{"formula": "Au4MnSc", "sg": "No. 123", "xc": "DFT (r2SCAN)", "Mn NQCC (absolute value) [MHz]": 5.58, "position of the highest-frequency peak in the manganese NQR spectrum [MHz]": 1.67}
{"formula": "ZnMn4Hf5", "sg": "No. 123", "xc": "DFT (r2SCAN)", "bulk modulus [GPa]": 116}
{"formula": "Ga3V", "sg": "No. 139", "xc": "DFT (r2SCAN)", "mean Bader charge on vanadium atoms [e]": 0.77, "mean Bader charge on gallium atoms [e]": -0.26}
{"formula": "Sn3CaBa4O12", "sg": "No. 229", "xc": "DFT (r2SCAN)", "G-modulus [GPa]": 62.8, "Young's modulus [GPa]": 161, "Poisson's ratio ν": 0.28, "density ρ [g/cm^3]": 6.29, "bulk modulus under hydrostatic loading [GPa]": 123, "universal anisotropic index": 0.31}
{"formula": "Ga2Au2Mg2Y", "sg": "No. 166", "xc": "DFT (r2SCAN)", "Y 4d PDOS at E_F (states/eV/Y atom)": 1.20, "Au 5d PDOS at E_F (states/eV/Au atom)": 0.10, "Ga 4s PDOS at E_F (states/eV/Ga atom)": 0.023, "Ga 4p PDOS at E_F (states/eV/Ga atom)": 0.63}
{"formula": "TlCuPuSeS2", "sg": "P21/m", "xc": "r2SCAN+rVV10", "magnetic moment [Bohr magnetons per atom]": 0.69}
{"formula": "CuRh2Ti", "sg": "No. 123", "xc": "DFT (r2SCAN)", "real dielectric function ε_1(633 nm)": 14, "imaginary part of the dielectric function at 633 nm": 45}
{"formula": "Bi12TiO20", "sg": "I23", "case": "(110) surface, ending in half a plane of Bi over 3 O, from the bulk band edges", "xc": "DFT (r2SCAN)", "E_vac − E_VBM [eV]": 5.65}
{"formula": "Mn2CaTl3Cl9", "sg": "No. 164", "xc": "r2SCAN+U+rVV10", "hole effective mass m_h* in the (001) plane [m0]": 5.3, "hole effective mass along the c axis [m0]": 21}
{"formula": "SrCaGa2Si2", "sg": "P63/mmc", "xc": "DFT (r2SCAN)", "mean Bader charge on strontium atoms [e]": 1.33, "mean Bader charge on calcium atoms [e]": 1.38, "mean Bader charge on gallium atoms [e]": -0.46, "mean Bader charge on silicon atoms [e]": -0.89}
{"formula": "SnSr2Te3", "sg": "No. 71", "xc": "r2SCAN with spin–orbit coupling", "remark": "The undoped crystal's own electrons and holes change the coefficient by 10 μV/K or more up to 10¹⁸ per cm³ at 900 K, and the second set's often at heavier doping and lower temperature too. Those values hang on the gap, and on giving electrons and holes the same relaxation time. r2SCAN usually makes a gap too narrow. HSE06 gives these bands a gap of 1.56 eV", "a-axis Seebeck coefficient α_a (undoped, T = 900 K) [uV/K]": -224, "intrinsic b-axis thermopower at 900 K [uV/K]": -372, "S_c (undoped, 900 K) [uV/K]": 635}
{"formula": "La6Ru2PtCl3", "sg": "C2/m", "xc": "r2SCAN+rVV10", "nearest-neighbour bond length d(La–Ru) [Å]": 2.81, "nearest-neighbour bond length d(La–Pt) [Å]": 2.92, "nearest-neighbour bond length d(La–Cl) [Å]": 3.16}